Computed values

## MgCdSe2 (Cm)
r2SCAN meta-GGA results
index of refraction (polarization at polar angle 61° from z, azimuth 0° from x): 2.267
index of refraction (polarization at polar angle 29° from z, azimuth 180° from x): 2.272
index of refraction for b-polarized light: 2.282

## tetragonal strontium hexafluorophosphate (P-4m2, tetragonal)
r2SCAN meta-GGA results
ordinary refractive index: 1.353
index of refraction for c-polarized light: 1.351

## rhombohedral Cd5Te4S (R3m, rhombohedral)
r2SCAN and r2SCAN+rVV10 results
ordinary refractive index: 2.696
index of refraction for c-polarized light: 2.706

## wurtzite BeO (P63mc)
r2SCAN meta-GGA results
ordinary refractive index: 1.711
index of refraction for c-polarized light: 1.727
observed: refractive index 1.7167 (single crystal, at 630 nm, in the basal plane, 295.55 K), refractive index 1.733 (bromellite (β, hexagonal), at 589 nm, along c)

## CuAl5Se8 (C2)
r2SCAN meta-GGA results
index of refraction (polarization at polar angle 21° from z, azimuth 180° from x): 2.423
index of refraction (polarization at polar angle 69° from z, azimuth 0° from x): 2.432
index of refraction for b-polarized light: 2.435

## monoclinic Zn2MoO4(TeO3) (P21, monoclinic)
r2SCAN meta-GGA results
index of refraction (polarization at polar angle 53° from z, azimuth 180° from x): 1.930
index of refraction for b-polarized light: 1.933
index of refraction (polarization at polar angle 37° from z, azimuth 0° from x): 2.001

## orthorhombic C6H4Cu2N2S2 (Ama2, orthorhombic)
r2SCAN and r2SCAN+rVV10 results
refractive index for polarisation parallel to the a-axis: 1.887
index of refraction for b-polarized light: 1.932
index of refraction for c-polarized light: 2.440